Computed values

Co2Rh3Pt3 in Pmmm by r2SCAN + SOC -> magnetization due to electron spin 0.70 T
VCoIrAl in F-43m by r2SCAN + SOC -> magnetization due to electron spin 0.45 T
MnFe2CoP2 in Pmc21 by r2SCAN + SOC -> magnetization due to electron spin 1.07 T
KCr(C2O4)2·2H2O in C2/m by r2SCAN + SOC -> magnetization due to electron spin 0.15 T